First-principles data

## C6H6ClN5 in P21, no. 4
r²SCAN+rVV10 shifted to the HSE06 gap results
principal refractive index at 589 nm (44° from a): 1.62
refractive index at 589 nm at 44° to the c axis: 1.92
index of refraction along b at a wavelength of 589 nm: 1.99

## YMg4Al2 in Cmmm
r2SCAN results
remark: metallic, and in good metals electrons carry most of the heat
ratio of bulk modulus to shear modulus: 1.73
speed of longitudinal sound waves: 5.99 km s⁻¹
transverse sound velocity: 3.42 km s⁻¹
average sound velocity: 3.80 km s⁻¹
Debye temperature θD: 401 K
glass limit of κ_lat: 0.90 W/(m K)

## TiP2S6 in P42/m
r2SCAN results
Vzz(Ti): 4.54 ×10²¹ V/m²
asymmetry parameter of the electric field gradient at Ti: 0.00
Ti quadrupolar coupling constant CQ (absolute value): 27.1 MHz
Ti NQR frequency ν_NQR (highest line): 5.81 MHz
Vzz(P): 0.88 ×10²¹ V/m²
asymmetry parameter of the electric field gradient at P: 0.44

## Ca3 Cu2 Sb4 Zn2 in P-3m1, no. 164
r2SCAN results
modulus of rigidity: 27.3 GPa
Young's modulus: 70.1 GPa
Poisson's ratio ν: 0.29
ρ_calc: 5.37 g/cc
bulk modulus: 52.1 GPa